Computed values

AgAsCaO₄ (I4̄, tetragonal)
functional: PBEsol
V/N: 17 Å³/atom

rhodonite (CaMn₄O₁₅Si₅)
functional: r2SCAN+U
shear elastic modulus: 50.0 GPa
elastic modulus: 130 GPa
Poisson's ratio: 0.30
theoretical density: 3.60 g/cm³
K: 107 GPa
universal anisotropic index: 0.37
measured: density = 3.75 g/cm³ (rhodonite)

SrInGaO4 (Imma)
functional: r2SCAN
K0: 138 GPa

CuGa₃Ti₂ (Cm, monoclinic)
functional: r2SCAN
ε1 at 633 nm: 4.2
optical dielectric constant (imaginary part, 633 nm): 16